DFT results

r2SCAN gives orthorhombic Ca<sub>2</sub>CuAu in Amm2 a shear modulus of 21.2 GPa, a Young's modulus of 55.2 GPa, a Poisson ratio of 0.30, a density of 5.78 g/cm³, a hydrostatic bulk modulus of 46.4 GPa and a universal anisotropy index of 0.24.